{"compound": "CrZnAl2", "space_group": "I-4m2", "method": "r²SCAN", "remark": "metallic, and in good metals electrons carry most of the heat", "bulk over shear modulus": 1.33, "longitudinal sound speed [km/s]": 6.25, "transverse sound speed [km/s]": 3.83, "mean sound speed [km/s]": 4.23, "Debye temperature [K]": 515, "minimum lattice thermal conductivity [W/(m K)]": 1.3}
{"compound": "Cs3ScSb2", "space_group": "Ibam", "method": "r2SCAN+rVV10", "bulk modulus [GPa]": 14}